Computed values

[r2SCAN+rVV10] K2Pd3PtSe6 (R-3m, rhombohedral): electron effective mass = 0.61 electron masses